First-principles data

4H-silicon carbide, interstitial Ar (Arᵢ) diffusion, q=0 by CCSD(T) embedded in RPA+ (remark: At the highest saddle the closed shell isn't the lowest electronic state; r2SCAN's value in the smaller cell, where this and the later corrections are taken, differs from the larger cell's by 0.28 eV; The region's orbitals weren't clearly set apart from the rest in both structures, so the two regions may not be alike; this method missed its lab check) -> migration barrier (within the (0 0 1) plane) 1.99 eV